Computed values

Task: estimate the r²SCAN result for Sc₆In₃PN₂ [C2/m].
Answer: volume of the conventional unit cell 447.7 Å³ and number of atoms in the cell 24

Q: What does PET-OMat-S+D3(BJ) (machine-learned potential) give for Na2LiS3 [Amm2]?
A: The volume of the conventional unit cell (24 atoms) is 471.0 Å³ and the volume per atom is 19.63 Å³.

Q: What does GGA-PBEsol give for Ta₂Se₅ [I4/mmm]?
A: The volume of the conventional unit cell (Z = 2) is 546.3 Å³ and the volume per atom is 39.02 Å³.

Q: What does HSE give for Fe6Al3InSi6 [P1]?
A: The volume of the conventional unit cell is 194.7 Å³ and the number of formula units Z is 1.

Q: What does PET-MAD-S 1.6+D3(BJ) (machine-learned potential) give for Fr₂CuAgTiTe₄ [C222]?
A: The volume of the conventional unit cell is 624.4 Å³ and the number of atoms in the cell is 18.

Task: estimate the GGA-PBE result for UPS [I4mm].
Answer: volume of the conventional unit cell (Z = 8) 453.1 Å³ and volume per atom 18.88 Å³

Task: estimate the r²SCAN result for Y₂Zn₂TaN₅ [C2/m].
Answer: volume of the conventional unit cell 515.6 Å³, number of formula units Z 4 and volume per atom 12.89 Å³

Task: estimate the GGA-PBEsol result for Ti₃Ir₃GeSi₂ [P-6].
Answer: volume of the conventional unit cell (9 atoms) 130.4 Å³

Task: estimate the CHGNet 0.3.0 (machine-learned potential) result for ScAlN2 [P4/nmm].
Answer: volume of the conventional unit cell 81.25 Å³ and number of formula units Z 2

Q: What does PET-MAD-S 1.6 (machine-learned potential) give for RhCu₄Zn₅ [P4/mmm]?
A: The volume of the conventional unit cell is 126.5 Å³ and the number of formula units Z is 1.

Task: estimate the LDA result for zinc-blende ZnS [F-43m].
Answer: volume of the conventional unit cell (Z = 4) 149.6 Å³

Q: What does r²SCAN give for Ba₃CS [Pnma]?
A: The volume of the conventional unit cell is 645.2 Å³ and the number of atoms in the cell is 20.